Calculated properties

With PET-OMAD-S (machine-learned potential), we obtain for Pb$_3$Cd$_2$Sn$_3$S$_8$ (Cm) a volume of the unit cell of 746.8 Å³, a number of formula units Z of 2 and a volume per atom of 23.34 Å³.
With PET-OMAD-S (machine-learned potential), we obtain for chalcopyrite CuGaS$_2$ a volume of the unit cell of 292.3 Å³, a number of atoms in the cell of 16 and a volume per atom of 18.27 Å³.
Calculations on Fe2CoPtNi4 (Pmm2) with PBEsol yield a volume of the unit cell of 90.24 Å³ and a number of formula units Z of 1.
With r2SCAN+U, we obtain for K$_2$ZnCoF$_6$ (P4/mmm) a volume of the unit cell of 133.4 Å³ and a number of formula units Z of 1.
Calculations on rock-salt YbSe with revTPSS yield a volume of the unit cell of 190.8 Å³ and a number of formula units Z of 4.
With r2SCAN+rVV10, we obtain for SnI$_2$ (I4$_1$/amd) a volume of the unit cell of 493.3 Å³, a number of atoms in the cell of 12 and a volume per atom of 41.11 Å³.
Calculations on Sr2NbMoO6 (P4/mcc) with r2SCAN yield a volume of the unit cell (Z = 2) of 258.8 Å³.
With r2SCAN, we obtain for MgScCuSn (F$\bar{4}$3m) a volume of the unit cell (Z = 4) of 306.4 Å³ and a volume per atom of 19.15 Å³.
With MACE-MPA-0 (machine-learned potential), we obtain for Zr$_5$Sc$_3$Fe$_2$Co$_6$ (C2) a volume of the unit cell of 506.4 Å³ and a number of atoms in the cell of 32.
Calculations on Mg$_6$RuIn$_2$ (P$\bar{6}$2m) with MS1 yield a volume of the unit cell (Z = 1) of 188.4 Å³.
Calculations on FePt$_2$ (I4/mmm) with PBEsol yield a volume of the unit cell (6 atoms) of 83.66 Å³.
With r2SCAN+rVV10, we obtain for C10H8AgClN2 (C2/c) a volume of the unit cell of 892.3 Å³ and a number of atoms in the cell of 88.
Calculations on Y$_2$Sc$_2$SeS$_3$ (Pm) with PBEsol yield a volume of the unit cell of 156.7 Å³ and a number of formula units Z of 1.
Calculations on Co$_3$PtGeSi$_3$ (Pm) with PBEsol yield a volume of the unit cell of 100.6 Å³ and a number of formula units Z of 1.
Calculations on Zr4AuIn3 (P4/mmm) with r2SCAN yield a volume of the unit cell of 170.5 Å³, a number of formula units Z of 1 and a volume per atom of 21.31 Å³.
With r2SCAN, we obtain for VRuSi (P6$_3$/mmc) a volume of the unit cell of 77.45 Å³ and a number of atoms in the cell of 6.
Calculations on Sr2RuNbO6 (P4/mmm) with PBE yield a volume of the unit cell of 129.1 Å³, a number of formula units Z of 1 and a volume per atom of 12.91 Å³.
Calculations on BiPSeTe$_2$ (R3m) with LDA yield a volume of the unit cell (hexagonal axes, 15 atoms) of 398.2 Å³.
With PBEsol, we obtain for BSiPN$_4$ (R3) a volume of the unit cell (hexagonal axes) of 248.2 Å³ and a number of formula units Z of 3.
With r2SCAN, we obtain for SrCo2Ga2 (I4/mmm) a volume of the unit cell of 178.9 Å³, a number of formula units Z of 2 and a volume per atom of 17.89 Å³.
With r2SCAN+D3(BJ), we obtain for NaLiCdO$_2$ (C2/m) a volume of the unit cell (20 atoms) of 248.4 Å³ and a volume per atom of 12.42 Å³.
With PBE+D4, we obtain for InGa$_3$N$_4$ (P3m1) a volume of the unit cell of 99.42 Å³ and a number of formula units Z of 1.
Calculations on Fe$_4$NiPd$_{15}$ (P4/mmm) with r2SCAN yield a volume of the unit cell (Z = 1) of 286.2 Å³.
Calculations on Ag$_3$PtSbTe$_4$ (Pbca) with r2SCAN+rVV10 yield a volume of the unit cell of 1781 Å³, a number of atoms in the cell of 72 and a volume per atom of 24.74 Å³.